First-principles data

| Formula | Symmetry | Case | Theory | Remark | Result |
|---|---|---|---|---|---|
| lithium iridium fluoride (LiIrF6) | #148 | - | r²SCAN | - | magnitude of ms(Ir) with SOC 0.78 Bohr magnetons |
| CoS2O7 | P-1 | - | PET-OMat-S (machine-learned potential) | - | volume 14.2 Å³ per atom |
| Ni-In compound Ni2In3 | #164 | - | HSE06 | - | lowest zone-center optical phonon frequency (negative if imaginary) 110.7 cm-1 |
| ZnSnSbAs | #9 | at 300 K | r2SCAN+rVV10 | - | 50% thermal conductivity accumulation frequency 32 cm-1; 90% thermal conductivity accumulation frequency 84 cm-1 |
| TiO | P-6m2 | - | AM05 | - | mean density of states in a window of roughly ±0.2 eV centred on EF 0.035 states/eV per atom |
| Nb-Cu-Zn-Ga compound NbCuZnGa | #47 | - | r²SCAN | - | 450 nm reflectance 43 %; 550 nm reflectance 41 %; 633 nm reflectance 40 %; 650 nm reflectance 40 % |
| CaBiO2F | #11 | - | r²SCAN | - | shear modulus μ 22.5 GPa; E 58.8 GPa; negative ratio of transverse to axial strain 0.31; calculated density 5.92 g/cc; modulus of hydrostatic compression 40.9 GPa; A^U 3.7 |
| Bi12GeO20 | #197 | on the r2SCAN structure | LC-ωPBE | - | computed direct gap Eg^dir 8.81 eV |
| InNb6S8 | P-6 | - | r²SCAN | - | net magnetic moment μ 0.00 Bohr magnetons per atom |
| NdBN3H3 | #176 | - | r²SCAN | - | incompressibility 52 GPa |
| La-Au-Zn-In compound La2Au3ZnIn4 | #115 | - | r²SCAN | - | computed energy gap 0.00 eV |
| Ca-Pd-Ga compound Ca3Pd5Ga2 | #127 | - | r²SCAN | - | real part of the dielectric constant at a wavelength of 633 nm -10; ε2 at 633 nm 11 |
| magnesium aluminum vanadium oxide (MgAl4VO8) | #160 | - | r2SCAN+U | - | net magnetic moment μ 0.00 Bohr magnetons per atom |
| YBS3 | #14 | at 600 K | r²SCAN | - | cubic-to-harmonic force ratio in percent at classical thermal displacements 23; four-phonon scattering as a percentage of all scattering of heat-carrying phonons 10; percentage of κ_lat carried by phonon coherences 22 |
| K2B2Se7 | #15 | at 600 K | r2SCAN+rVV10 | - | cubic-to-harmonic force ratio in percent at classical thermal displacements 25; four-phonon scattering as a percentage of all scattering of heat-carrying phonons 18; percentage of κ_lat carried by phonon coherences 36 |
| Mg2ZnSeS2 | Cmc21 | S on Se's site, in the growth that favours it most | r2SCAN with HSE06 band edges | - | defect formation energy E^f for a mid-gap Fermi level -0.03 eV |
| hexagonal boron nitride | - | v_N-C_B pair | r²SCAN | C_B–v_N can rearrange into a lower defect | binding energy for C_B⁺ + v_N⁺ -> (C_B-v_N)²⁺ (energy released on pairing) -1.29 eV; binding energy for C_B⁺ + v_N⁰ -> (C_B-v_N)⁺ (energy released on pairing) 0.88 eV; binding energy for C_B⁰ + v_N⁰ -> (C_B-v_N)⁰ (energy released on pairing) 2.02 eV; binding energy for C_B⁻ + v_N⁻ -> (C_B-v_N)²⁻ (energy released on pairing) 3.93 eV |
| YInSe2 | R-3m | - | r²SCAN | - | lowest zone-center optical phonon frequency (negative if imaginary) 43.21 cm-1 |
| Sc-Nb-Ru compound Sc4NbRu5 | #123 | - | r²SCAN | - | volume 16.2 Å³ per atom |
| VNIBr3 | #2 | on the lattice of VNICl3 | rVV10 | without LO-TO splitting | top zone-centre optical mode 1015 cm-1 |
| As2Se3 | Pnma | (101) surface | r2SCAN+rVV10 | - | E_surf 0.23 J m⁻² |
| Y-Sc-Ru compound Y2ScRu3 | #65 | - | r²SCAN | - | 450 nm reflectance 36 %; 550 nm reflectance 43 %; 633 nm reflectance 41 %; 650 nm reflectance 41 % |
| Hf3Pt2NiAl3 | P-62m | +1.6% uniaxial strain along [0001] | r²SCAN | doubtful: the k-mesh, or the interpolation on it, may be too coarse | uniaxial stress (+ tensile, − compressive) 0.876 GPa |
| InGaSeS2 | Cmc21 | at 600 K | r2SCAN+rVV10 | - | phonon frequency at 50% of cumulative κ_lat (grain size 100 nm) 45 cm-1; phonon frequency at 90% of cumulative κ_lat (grain size 100 nm) 106 cm-1 |
| W-Ni-Rh compound WNi3Rh2 | #65 | - | r²SCAN | - | magnetic moment on the rhodium atom 0.07 Bohr magnetons |
| V-Mo compound VMo | #74 | on the lattice of NbMo | PBEsol | without LO-TO splitting | top zone-centre optical mode 211 cm-1 |
| NiGaGe | R-3m | - | r²SCAN | - | unscreened Drude plasma frequency ħω_p 7.09 eV; lowest of the three principal unscreened plasma energies 6.86 eV; lowest-energy plasmon 16.86 eV; solar absorptance at zero transmittance 34 %; daylight transmission at 10 nm thickness 24 %; width of the hyperbolic region 0.00 eV |
| BaSi2As2 | #105 | - | r2SCAN+rVV10 | without LO-TO splitting | top zone-centre optical mode 458 cm-1 |
| Mn3Fe2 | R-3m | - | r²SCAN | - | average QTAIM atomic volume of Mn 13.3 Å3; average QTAIM atomic volume of Fe 13.8 Å3 |
| LaH2(111) (Fm-3m) on a PoO2(111) (Fm-3m) substrate | - | - | r2SCAN+rVV10 | - | d_min (film–substrate) 2.48 angstrom |
| silver cadmium indium chloride (AgCdInCl6) | #163 | - | r2SCAN+rVV10 | - | Bader partial charge averaged over Ag sites 0.67 e; Bader partial charge averaged over Cd sites 1.22 e; Bader partial charge averaged over In sites 1.74 e; Bader partial charge averaged over Cl sites -0.61 e |
| Ca2BiSbO6 | C2/m | - | PBEsol | - | modulus of rigidity (Hill average) 51.56 GPa; Hill-averaged Young's modulus 137.2 GPa; ν_VRH 0.331; polycrystalline longitudinal elastic wave velocity vl 5.796 km/s; polycrystalline shear wave velocity 2.916 km/s |